First-principles data

* CrPd₆Au₅ (space group P2/m): r2SCAN states at the Fermi level per eV per atom of its element (Cr 3d) 1.89, states at the Fermi level per eV per atom of its element (Pd 4d) 0.76, states at the Fermi level per eV per atom of its element (Au 5d) 0.18
* RhTi₂Se₆ (space group C2/m): r2SCAN+rVV10 states at the Fermi level per eV per atom of its element (Rh 4d) 0.26, states at the Fermi level per eV per atom of its element (Ti 3d) 0.14, states at the Fermi level per eV per atom of its element (Se 4p) 0.26
* Ca₅InGa₄ (space group P4/mmm): r2SCAN states at the Fermi level per eV per atom of its element (Ca 3d) 0.30, states at the Fermi level per eV per atom of its element (In 5s) 0.046, states at the Fermi level per eV per atom of its element (In 5p) 0.50, states at the Fermi level per eV per atom of its element (Ga 4s) 0.040, states at the Fermi level per eV per atom of its element (Ga 4p) 0.49
* HfGaGe (space group Cmcm): r2SCAN states at the Fermi level per eV per atom of its element (Hf 5d) 0.64, states at the Fermi level per eV per atom of its element (Ga 4s) 0.027, states at the Fermi level per eV per atom of its element (Ga 4p) 0.26, states at the Fermi level per eV per atom of its element (Ge 4s) 0.024, states at the Fermi level per eV per atom of its element (Ge 4p) 0.084
* Ti₄In₅Al₂ (space group P2/m): r2SCAN states at the Fermi level per eV per atom of its element (Ti 3d) 0.95, states at the Fermi level per eV per atom of its element (In 5s) 0.013, states at the Fermi level per eV per atom of its element (In 5p) 0.10, states at the Fermi level per eV per atom of its element (Al 3p) 0.070
* Sr₃CaCu (space group P2₁/m): r2SCAN states at the Fermi level per eV per atom of its element (Sr 4d) 0.66, states at the Fermi level per eV per atom of its element (Ca 3d) 0.59, states at the Fermi level per eV per atom of its element (Cu 3d) 0.045
* Ti5FeSb2 (space group I4/mcm): r2SCAN states at the Fermi level per eV per atom of its element (Ti 3d) 1.16, states at the Fermi level per eV per atom of its element (Fe 3d) 0.72, states at the Fermi level per eV per atom of its element (Sb 5s) 0.009, states at the Fermi level per eV per atom of its element (Sb 5p) 0.073
* Mn₂NiAuN (space group P4/mmm): r2SCAN states at the Fermi level per eV per atom of its element (Mn 3d) 0.37, states at the Fermi level per eV per atom of its element (Ni 3d) 0.61, states at the Fermi level per eV per atom of its element (Au 5d) 0.079, states at the Fermi level per eV per atom of its element (N 2p) 0.12
* TaRh6Ga5 (space group Cmmm): r2SCAN states at the Fermi level per eV per atom of its element (Ta 5d) 0.41, states at the Fermi level per eV per atom of its element (Rh 4d) 0.35, states at the Fermi level per eV per atom of its element (Ga 4s) 0.029, states at the Fermi level per eV per atom of its element (Ga 4p) 0.15
* Mn₃Rh₄Ga (space group I4/mmm): r2SCAN states at the Fermi level per eV per atom of its element (Mn 3d) 0.32, states at the Fermi level per eV per atom of its element (Rh 4d) 0.84, states at the Fermi level per eV per atom of its element (Ga 4s) 0.050, states at the Fermi level per eV per atom of its element (Ga 4p) 0.17
* Er₂Fe₁₂P₇ (space group Pm): r2SCAN states at the Fermi level per eV per atom of its element (Er 5d) 0.27, states at the Fermi level per eV per atom of its element (Fe 3d) 0.66, states at the Fermi level per eV per atom of its element (P 3p) 0.12
* LaYZn₂Ge₂ (space group P6₃/mmc): r2SCAN states at the Fermi level per eV per atom of its element (La 5d) 0.70, states at the Fermi level per eV per atom of its element (La 4f) 0.060, states at the Fermi level per eV per atom of its element (Y 4d) 1.14, states at the Fermi level per eV per atom of its element (Zn 3d) 0.012, states at the Fermi level per eV per atom of its element (Ge 4s) 0.010, states at the Fermi level per eV per atom of its element (Ge 4p) 0.12
* Sr₂CdPtO₆ (space group P2₁/c): r2SCAN states at the Fermi level per eV per atom of its element (Sr 4d) 0.083, states at the Fermi level per eV per atom of its element (Cd 4d) 0.044, states at the Fermi level per eV per atom of its element (Pt 5d) 1.56, states at the Fermi level per eV per atom of its element (O 2p) 0.46
* Er₂Mo₃Si₄ (space group P2₁/c): r2SCAN states at the Fermi level per eV per atom of its element (Er 5d) 0.19, states at the Fermi level per eV per atom of its element (Mo 4d) 0.65, states at the Fermi level per eV per atom of its element (Si 3p) 0.068
* Ti₃NiPd₃As₄ (space group Pm): r2SCAN states at the Fermi level per eV per atom of its element (Ti 3d) 0.36, states at the Fermi level per eV per atom of its element (Ni 3d) 0.14, states at the Fermi level per eV per atom of its element (Pd 4d) 0.085, states at the Fermi level per eV per atom of its element (As 4s) 0.003, states at the Fermi level per eV per atom of its element (As 4p) 0.071
* Sc2ZrRh4Zn (space group R-3m): r2SCAN states at the Fermi level per eV per atom of its element (Sc 3d) 0.24, states at the Fermi level per eV per atom of its element (Zr 4d) 0.33, states at the Fermi level per eV per atom of its element (Rh 4d) 0.17, states at the Fermi level per eV per atom of its element (Zn 3d) 0.005
* InTi₄Te₈ (space group R-3m): r2SCAN+rVV10 states at the Fermi level per eV per atom of its element (In 5s) 0.066, states at the Fermi level per eV per atom of its element (In 5p) 0.046, states at the Fermi level per eV per atom of its element (Ti 3d) 1.14, states at the Fermi level per eV per atom of its element (Te 5s) 0.007, states at the Fermi level per eV per atom of its element (Te 5p) 0.11
* Zr₆TiSb₂ (space group P-62m): r2SCAN states at the Fermi level per eV per atom of its element (Zr 4d) 0.57, states at the Fermi level per eV per atom of its element (Ti 3d) 0.63, states at the Fermi level per eV per atom of its element (Sb 5s) 0.003, states at the Fermi level per eV per atom of its element (Sb 5p) 0.060
* ScHfZnAl (space group F-43m): r2SCAN states at the Fermi level per eV per atom of its element (Sc 3d) 0.64, states at the Fermi level per eV per atom of its element (Hf 5d) 0.87, states at the Fermi level per eV per atom of its element (Zn 3d) 0.010, states at the Fermi level per eV per atom of its element (Al 3p) 0.10
* Rh3Pd (space group P4/mmm): r2SCAN states at the Fermi level per eV per atom of its element (Rh 4d) 1.40, states at the Fermi level per eV per atom of its element (Pd 4d) 1.31
* Ta2TeSe2 (space group C2/m): r2SCAN+rVV10 states at the Fermi level per eV per atom of its element (Ta 5d) 0.61, states at the Fermi level per eV per atom of its element (Te 5s) 0.010, states at the Fermi level per eV per atom of its element (Te 5p) 0.34, states at the Fermi level per eV per atom of its element (Se 4p) 0.15
* Zr3Ni (space group P4/mmm): r2SCAN states at the Fermi level per eV per atom of its element (Zr 4d) 0.72, states at the Fermi level per eV per atom of its element (Ni 3d) 0.52
* YMg11Pd (space group C2/m): r2SCAN states at the Fermi level per eV per atom of its element (Y 4d) 1.92, states at the Fermi level per eV per atom of its element (Pd 4d) 0.15
* La4Ga3 (space group R-3): r2SCAN states at the Fermi level per eV per atom of its element (La 5d) 0.92, states at the Fermi level per eV per atom of its element (La 4f) 0.14, states at the Fermi level per eV per atom of its element (Ga 4s) 0.031, states at the Fermi level per eV per atom of its element (Ga 4p) 0.72